At the r²SCAN level, BaZn₅ [Pnma] shows a unit cell volume (24 atoms) of 470.6 Å³. At the HSE06 level, Cs₄MnFe₃O₈ [C2] shows a unit-cell volume (Z = 4) of 1172 Å³. At the PBEsol level, W [Pm-3n] shows a volume of the unit cell (8 atoms) of 127.7 Å³. At the r²SCAN level, Rh₁₃Ir₃ [Amm2] shows a cell volume (Z = 2) of 443.2 Å³ and a volume per atom of 13.85 Å³. At the r²SCAN level, scheelite-type NaLaW₂O₈ [I4̄] shows a cell volume V (Z = 2) of 332.4 Å³. According to r²SCAN, Ag₅FBr₄ [I4/mmm] has a cell volume V (Z = 2) of 474.1 Å³. At the r²SCAN level, LiYTiO4 [P4/nmm] shows a unit cell volume (14 atoms) of 160.2 Å³. At the r²SCAN level, Li₅Be₂Si₂ [P3̄m1] shows a conventional cell volume (Z = 1) of 110.9 Å³ and a volume per atom of 12.32 Å³.